Computed values

| Compound | Symmetry | Case | Theory | Result | experiment |
|---|---|---|---|---|---|
| Cl2·H2O | P21 | - | r2SCAN+D4 | ΔEf -0.7 eV atom⁻¹ | - |
| AlAs with 45% GaAs, doped with 10^19.65 cm⁻³ Be, grown at 700 °C with anion share 0.5 | - | - | VASP (PBEsol with hybrid band edges) | log10 of the p-type carrier density in 1/cm³ 18.94; acceptor level EA 0.0470 eV; chemical potential excess over saturation 0.0942 eV | - |
| rock-salt HfC | Fm-3m | -1% biaxial strain in the (110) plane | PBEsol | density of states N(E) averaged over approximately EF ± 0.2 eV 0.145 states/eV per atom; directionally averaged bare plasma frequency 3.526 eV; ρ0λ averaged over transport directions 27.32 10⁻¹⁶ Ω m²; energy relative to the unstrained structure 4.283 meV/atom; average in-plane normal stress (+ tensile, − compressive) -5.749 GPa | - |
| wurtzite AlAs | - | (11-20) surface plane, 16.0 Å thick layer | PBE0@PBE | calculated VBM–CBM gap 2.8 eV | bulk AlAs (F-43m): band gap 2.2 eV (0 K) |
| CaNi2Ge2 | I4/mmm | - | PBEsol | volume 16 Å3/atom | - |
| Zr4Ta2N3 | P4mm | - | r2SCAN | calculated density 9.65 g/cm³; decomposition energy (negative if stable) 58 meV/atom; cohesive energy 7.17 eV atom⁻¹; D(EF) 0.51 per eV per atom | - |
| ScInN2 | P3m1 | +2.4% biaxial strain in the (0001) plane | MACE-MPA-0 (machine-learned potential) | volume 16 Å3/atom | - |
| BaBe4O5 | Cmm2 | - | r2SCAN | volume 11 Å3/atom | - |
| CsPtI5 | C2/m | - | r2SCAN+rVV10 | ΔEf -0.7 eV atom⁻¹ | - |
| LiF | Fm-3m | - | GW (G0W0 from PBE) | calculated Eg^dir 13.72 eV | band gap 13.6 eV (direct) |
| MgZn3F8 | Immm | - | PBEsol | mean bond length at the Zn site for 6-fold coordination 2.038 Å | - |
| KIr2GaSi | I4mm | - | PBE | calculated density 9.02 g/cm³; cohesive energy 4.90 eV atom⁻¹; D(EF) 0.20 per eV per atom | - |